PrHfF7 (P21)
functional: r²SCAN, harmonic, at constant volume
molar heat capacity at constant volume at 298 K (harmonic, r²SCAN): 193.5 J/(mol K)

Os1 Se1 Te1 (P213), element: Te
functional: r²SCAN+rVV10, harmonic, at constant volume
molar heat capacity at constant volume at 298 K (harmonic, r²SCAN): 69.9 J/(mol K)

Ca3 Ge3 Zn1 (Imm2)
functional: r²SCAN, harmonic, at constant volume
molar heat capacity at constant volume at 298 K (harmonic, r²SCAN): 166.6 J/(mol K)

C40 TaSi2
functional: r²SCAN, harmonic, at constant volume
molar heat capacity at constant volume at 298 K (harmonic, r²SCAN): 64.8 J/(mol K)
expt.: heat capacity 70.95 J/(mol K) (300 K, sample contains 1.30 wt% C)

L21 Ru2VSi
functional: r²SCAN, harmonic, at constant volume
molar heat capacity at constant volume at 298 K (harmonic, r²SCAN): 89.2 J/(mol K)

Cu1 La1 Si3 (I4mm)
functional: r²SCAN, harmonic, at constant volume
molar heat capacity at constant volume at 298 K (harmonic, r²SCAN): 114.5 J/(mol K)

CuCd2InS4 (I-42m)
functional: r²SCAN+rVV10, harmonic, at constant volume
molar heat capacity at constant volume at 298 K (harmonic, r²SCAN): 183.2 J/(mol K)